- wurtzite GaN (P63mc), C on N's site next to a vacancy of Ga: hybrid DFT (HSE06) (remark: C_N–v_Ga(+2) can rearrange into a lower defect; C_N–v_Ga can rearrange into a lower defect) binding energy (positive if they attract) (C_N(+1) + v_Ga(+1) → C_N–v_Ga(+2)) 5.27 eV
- hexagonal La2O3, defect pair of germanium at the lanthanum position and a lanthanum vacancy: hybrid DFT (HSE06) (remark: some electrons of Ge_La–v_La(-6) may be the host's own; Ge_La–v_La(-6) may not be converged; Ge_La–v_La can rearrange into a lower defect; the host may rearrange around Ge_La–v_La(-6)) binding energy (positive if they attract) (Ge_La(-3) + v_La(-3) → Ge_La–v_La(-6)) -0.72 eV
- monoclinic HfO2 (P21/c), defect pair of indium at the hafnium position and zirconium at the hafnium position: PBE0 (remark: the host may rearrange around In_Hf(+1)) binding energy (positive if they attract) (In_Hf(+1) + Zr_Hf(0) → In_Hf–Zr_Hf(+1)) -0.03 eV
- 4H-SiC, defect pair of scandium at the silicon position and a silicon vacancy: DFT (r2SCAN) (remark: Sc_Si–v_Si(0) can rearrange into a lower defect; the host may rearrange around Sc_Si–v_Si(0); Sc_Si–v_Si can rearrange into a lower defect; v_Si can rearrange into a lower defect) binding energy (positive if they attract) (Sc_Si(0) + v_Si(0) → Sc_Si–v_Si(0)) 0.61 eV